DFT results

crystal, space group, theory, spontaneous electric polarisation (Ps) [μC/cm²], ferroelectric switching barrier (upper bound) [meV per atom], polar double-well depth (upper bound) [meV per atom], upper limit of the intrinsic coercive field [MV/cm], nonpolar reference energy per atom above the polar state [meV per atom]
Sr2ScAlS5, Cmc21, r²SCAN, 33.4, 173, 173, 91.6, 173
Ca2MgP2, Cmc2_1, r²SCAN, 13.1, 88.0, 88.0, 80.7, 88.0
Bi7Ta3O18, P1, r²SCAN, 9.7, 1.9, 1.2, 7.2, 1.2
Sr2ScAlO5, Cmc2_1, r²SCAN, 49.8, 175, 175, 98.6, 175